Simulation summary

r2SCAN with HSE06 band edges gives Li-site Cr in Li$_4$TaNb$_3$O$_{12}$ in R3 (site 3a at 0 0 0.5) (remark: further charges may be stable) a (1+/2+) level relative to the valence band maximum of 4.28 eV and a (1+/2+) level's depth below the conduction band minimum of 0.75 eV. r2SCAN with HSE06 band edges predicts that Au$_3$Rh deposited on ZrO$_2$ (remark: a learned potential made the glass; doubtful) has a hole barrier height of 3.024 eV. r2SCAN+D3(BJ)-ATM+SOC predicts that Y$_5$HfN$_6$ in C2/m has an average DOS within approximately ±0.4 eV of the Fermi level of 0.121 states/eV per atom. r2SCAN+U+rVV10 gives KTl$_3$Mn$_2$Cl$_9$ in P$\bar{3}$m1 a calculated E$_g$ (with SOC) of 0.00 eV. PBEsol gives LaPd$_2$Al$_4$Si in P4/nmm an average DOS within approximately ±0.4 eV of the Fermi level of 0.362 states/eV per atom. r2SCAN+SOC predicts that PtSnS$_4$ in P2/m (remark: The undoped crystal's own electrons and holes change the coefficient by 10 μV/K or more up to 10¹⁸ per cm³ at 900 K, and the second set's often at heavier doping and lower temperature too. Those values hang on the gap, and on giving electrons and holes the same relaxation time. r2SCAN usually makes a gap too narrow. HSE06 gives these bands a gap of 1.82 eV) has a Seebeck coefficient S of the undoped material at 600 K of -228 μV/K and a Seebeck coefficient S of the undoped material at 900 K of -160 μV/K. r2SCAN gives Mg$_5$AuGa$_2$ in Pbam a plasma frequency ω$_p$ of 5.70 eV, a v$_F$,rms of 8.68 ×10⁵ m/s, a figure of merit ρ$_{0λ}$ of 14.0 ×10⁻¹⁶ Ω m², a smallest intraband plasma frequency of 5.23 eV, a highest plasma frequency ω$_p$ in any direction of 6.11 eV and a product of bulk resistivity and mean free path (ρ$_{0λ}$) along the optimal axis of 12.8 ×10⁻¹⁶ Ω m². SCAN predicts that cubic caesium lead bromide (+1% uniaxial strain along [110], other dimensions held) has an average electron effective mass of 0.22 m_0.